First-principles data

We ran PBEsol, harmonic, at constant volume on SrAgAs (P63/mmc) (element: Sr) and found that its isochoric heat capacity at T = 298 K from harmonic lattice dynamics (DFT-PBEsol) is 72.6 J/(mol K).
When KAgBi2S4 (Cmc21) is calculated with PBEsol, harmonic, at constant volume, the isochoric heat capacity at T = 298 K from harmonic lattice dynamics (DFT-PBEsol) is 190.4 J/(mol K).
When TiBeSi (P63/mmc) is calculated with PBEsol, harmonic, at constant volume, the isochoric heat capacity at T = 298 K from harmonic lattice dynamics (DFT-PBEsol) is 56.7 J/(mol K).
When LaRh6Si4 (P-6m2) is calculated with PBEsol, harmonic, at constant volume, the isochoric heat capacity at T = 298 K from harmonic lattice dynamics (DFT-PBEsol) is 246 J/(mol K).
When Rh2BeH2 (P4/mmm) is calculated with PBEsol, harmonic, at constant volume, the isochoric heat capacity at T = 298 K from harmonic lattice dynamics (DFT-PBEsol) is 77.0 J/(mol K).
When Li2LaIn (Fm-3m) is calculated with PBEsol, harmonic, at constant volume, the isochoric heat capacity at T = 298 K from harmonic lattice dynamics (DFT-PBEsol) is 90.8 J/(mol K).
When MgIr4Al3 (Im-3m) is calculated with PBEsol, harmonic, at constant volume, the isochoric heat capacity at T = 298 K from harmonic lattice dynamics (DFT-PBEsol) is 176.8 J/(mol K).
When Ba2PdZrO6 (Fm-3m) is calculated with PBEsol, harmonic, at constant volume, the isochoric heat capacity at T = 298 K from harmonic lattice dynamics (DFT-PBEsol) is 203 J/(mol K).
When L12 La3In (Pm-3m) is calculated with PBEsol, harmonic, at constant volume, the isochoric heat capacity at T = 298 K from harmonic lattice dynamics (DFT-PBEsol) is 98.8 J/(mol K).
We ran PBEsol, harmonic, at constant volume on C11b Zr2Cu and found that its isochoric heat capacity at T = 298 K from harmonic lattice dynamics (DFT-PBEsol) is 72.0 J/(mol K).
When CsLi3Cd2Se4 (I-4m2) is calculated with PBEsol, harmonic, at constant volume, the isochoric heat capacity at T = 298 K from harmonic lattice dynamics (DFT-PBEsol) is 233 J/(mol K).
When Be2BPN4 (I-4) is calculated with PBEsol, harmonic, at constant volume, the isochoric heat capacity at T = 298 K from harmonic lattice dynamics (DFT-PBEsol) is 88.8 J/(mol K).